Calculated properties

Within r2SCAN+rVV10, CaAl3NOF12 [R3m] is found to have a total magnetic moment of 0.00 μB/formula unit.

FeLaO₃ [P4/mbm, #127] was studied in r2SCAN+rVV10 (remark: another spin order may be lower), where its total magnetic moment equals 4.69 μB/formula unit.

Within r2SCAN+U+rVV10, NiNaRb₂Cl₆ [P-3m1, #164] is found to have a total magnetic moment of 1.0 μB/formula unit.

Within r2SCAN, Li8SrSi [R-3m] is found to have a total magnetic moment of 0.00 μB/formula unit.

MnRb₂CsO₄ [I-4, #82] was studied in WC (remark: another spin order may be lower), where its total magnetic moment equals 2.0 μB/formula unit.

Within r2SCAN0, Eu2W3O12 [C2/c] is found to have a total magnetic moment of 12.00 μB/formula unit.

Au₄MnV₃O₁₂ [Cm, #8] was studied in r2SCAN (remark: another spin order may be lower), where its total magnetic moment equals 5.0 μB/formula unit.

Within HSE03, LaLuRu2O6 [R3] (remark: another spin order may be lower) is found to have a total magnetic moment of 2.0 μB/formula unit.

Within r2SCAN+rVV10, ReCd7In16Ge8As32 [I-42m] is found to have a total magnetic moment of 0.00 μB/formula unit.

Within r2SCAN, HfGa8C7 [R-3m] is found to have a total magnetic moment of 0.00 μB/formula unit.

Within PBE0, Sc₆Ba₅O₁₄ [Cmc2₁, #36] is found to have a total magnetic moment of 0.00 μB/formula unit.

Within r2SCAN+U, HfMnLaO₅ [P31m, #157] is found to have a total magnetic moment of 0.00 μB/formula unit.

Within r2SCAN+rVV10, TaTlK₂Te₄ [I-42m, #121] is found to have a total magnetic moment of 0.00 μB/formula unit.

Within r2SCAN+U, FeMnO₃ [P-1, #2] is found to have a total magnetic moment of 1.0 μB/formula unit.

Sr2MnBiO6 [C2/m] was studied in HSE06 (remark: another spin order may be lower), where its total magnetic moment equals 3.62 μB/formula unit.

Within r2SCAN, CuMnSrP₂ [I-4m2, #119] (remark: not the ground state) is found to have a total magnetic moment of 4.00 μB/formula unit.

Within PBEsol, Ni₄Pd₄Fe [C2/m, #12] (remark: another spin order may be lower) is found to have a total magnetic moment of 6.97 μB/formula unit.

Within r2SCAN+rVV10, wurtzite BeSe is found to have a total magnetic moment of 0.00 μB/formula unit.

Within r2SCAN, NbPbS₂ [P-3m1, #164] is found to have a total magnetic moment of 0.00 μB/formula unit.

Cd₂AgTlAs₂S₆ [I-42m, #121] was studied in r2SCAN+rVV10, where its total magnetic moment equals 0.00 μB/formula unit.

Within r2SCAN+U, CoBaF₄ [I4₁/a, #88] (remark: the magnetic order is undecided) is found to have a total magnetic moment of 0.00 μB/formula unit.

Within PBE, Pt₃RbB₂ [P6/mmm, #191] is found to have a total magnetic moment of 0.00 μB/formula unit.

Tl₃Ca₇O₂ [Cmmm, #65] was studied in vdW-DF-cx, where its total magnetic moment equals 0.00 μB/formula unit.

Within r2SCAN+U, ScCoCu₂O₅ [P6₃mc, #186] (remark: the magnetic order is undecided) is found to have a total magnetic moment of 0.00 μB/formula unit.

InLa₂Te [P4/mmm, #123] was studied in r2SCAN (remark: the magnetic order is undecided), where its total magnetic moment equals 0.00 μB/formula unit.

Within r2SCAN, NiCrSi₂ [C2/m, #12] is found to have a total magnetic moment of 0.00 μB/formula unit.

Within PBEsol+SOC, Ni₂PdCo [I-4m2, #119] (remark: another spin order may be lower) is found to have a total magnetic moment of 3.36 μB/formula unit.

Within r2SCAN+D4, RhY₃ [Pnma, #62] is found to have a total magnetic moment of 0.54 μB/formula unit.

Within r2SCAN+rVV10, K3AlSe3 [P21/c] is found to have a total magnetic moment of 0.00 μB/formula unit.

AgCsO [Cmcm, #63] was studied in r2SCAN+rVV10, where its total magnetic moment equals 0.00 μB/formula unit.

Within HSE06, Ag₄Ti₃ [I4/mmm, #139] (remark: other calculations of this phase find no net moment) is found to have a total magnetic moment of 0.74 μB/formula unit.

Within optB86b-vdW, SnMn₃Ge₂ [P6/mmm, #191] (remark: other calculations of this phase find no net moment) is found to have a total magnetic moment of 5.66 μB/formula unit.